iodyl fluoride (space group P2_12_12_1, orthorhombic); r2SCAN; refractive index for polarisation parallel to the a-axis: 1.924; refractive index nb (E ∥ b): 2.125; nc: 2.030
Se5Te (space group C2, monoclinic); r2SCAN; refractive index nb (E ∥ b): 3.296; refractive index for light polarized at θ = 81° from z and φ = 180° from x: 3.309; refractive index for light polarized at θ = 9° from z and φ = 0° from x: 4.095